DFT results

Calculations on BaScMgSn2 [I-4m2] with r2SCAN meta-GGA yield an energy above the convex hull of 49 meV per atom, a cohesive energy of 3.51 eV per atom, an electronic density of states at the Fermi level N(E_F) of 0.68 per eV per atom, a band value of the electronic specific heat coefficient of 8.00 mJ/(mol K²), a calculated density of 4.89 g/cc and a ΔH_f (incl. SOC) of -0.652 eV per atom. With r2SCAN+rVV10, we obtain for NaLa6OsI12 [R-3] a C_V,m at 50 K of 310 J/(mol K), a C_V,m at 100 K of 432 J/(mol K), a C_V,m at 200 K of 480 J/(mol K), a C_V,m at 298 K of 490 J/(mol K), a C_V,m at 600 K of 496 J/(mol K) and a C_V,m at 1000 K of 498 J/(mol K). With PBEsol+DMFT, we obtain for TaTiN₂ [P6̄2m, #189] a Sommerfeld constant of 7.048 mJ/(mol K²). Calculations on Na₂Fe₂OSe₂ [I4/mmm, #139] with r2SCAN meta-GGA yield a phonon contribution to the entropy (T = 50 K) of 19.6 J/(mol K), a phonon contribution to the entropy (T = 100 K) of 74.2 J/(mol K), a phonon contribution to the entropy (T = 200 K) of 165.2 J/(mol K), a phonon contribution to the entropy (T = 298 K) of 228.2 J/(mol K), a phonon contribution to the entropy (T = 600 K) of 345.1 J/(mol K) and a phonon contribution to the entropy (T = 1000 K) of 433.3 J/(mol K). With PBEsol+DMFT, we obtain for Co2Zn2Si [P-3m1] a Sommerfeld constant of 6.800 mJ/(mol K²). Calculations on Y₃RhO₆ [R3̄, #148] with r2SCAN meta-GGA yield a phonon contribution to the entropy (T = 50 K) of 10 J/(mol K), a phonon contribution to the entropy (T = 100 K) of 42 J/(mol K), a phonon contribution to the entropy (T = 200 K) of 123 J/(mol K), a phonon contribution to the entropy (T = 298 K) of 194 J/(mol K), a phonon contribution to the entropy (T = 600 K) of 347 J/(mol K) and a phonon contribution to the entropy (T = 1000 K) of 469 J/(mol K). With r2SCAN meta-GGA, we obtain for ordered SrSn₀.₅Ge₀.₅ [Amm2, #38] an energy above the convex hull of 17 meV per atom, a cohesive energy of 3.42 eV per atom, an electronic density of states at the Fermi level N(E_F) of 0.32 per eV per atom, a band value of the electronic specific heat coefficient of 1.48 mJ/(mol K²), a calculated density of 4.77 g/cc and a ΔH_f (incl. SOC) of -0.742 eV per atom. Calculations on ZrCo₄Pd [F4̄3m, #216] with r2SCAN meta-GGA yield an energy above the convex hull of 64 meV per atom, a cohesive energy of 5.01 eV per atom, an electronic density of states at the Fermi level N(E_F) of 1.04 per eV per atom, a band value of the electronic specific heat coefficient of 14.70 mJ/(mol K²) and a calculated density of 9.14 g/cc. Calculations on Ni₂CoGe [P4/mmm, #123] with r2SCAN meta-GGA yield an energy above the convex hull of 69 meV per atom, a cohesive energy of 4.60 eV per atom, an electronic density of states at the Fermi level N(E_F) of 0.40 per eV per atom, a band value of the electronic specific heat coefficient of 3.76 mJ/(mol K²) and a calculated density of 9.17 g/cc. With r2SCAN meta-GGA, we obtain for Y₃ScO [Pm3̄m, #221] a minimum optical phonon frequency ω_min at the Γ point (imaginary modes negative) of 140.4 cm^-1, an average linear CTE at 300 K of 12.79 ×10⁻⁶ K⁻¹, a mode-averaged Grüneisen parameter at T = 300 K of 1.488, a C_p at 300 K of 123.70 J/(mol K) and a 298.15 K entropy of 174.65 J/(mol K). With PBEsol+DMFT, we obtain for AlB2-type NbB2 [P6/mmm] a Sommerfeld constant of 2.721 mJ/(mol K²). Experimentally, it has a Sommerfeld coefficient of 2.361 mJ/(mol K²). Calculations on VPd₂Pt₃ [P2₁/m, #11] with r2SCAN meta-GGA yield an energy above the convex hull of 14 meV per atom, a cohesive energy of 5.33 eV per atom, an electronic density of states at the Fermi level N(E_F) of 0.88 per eV per atom, a band value of the electronic specific heat coefficient of 12.42 mJ/(mol K²), a calculated density of 15.92 g/cc and a ΔH_f (incl. SOC) of -0.335 eV per atom.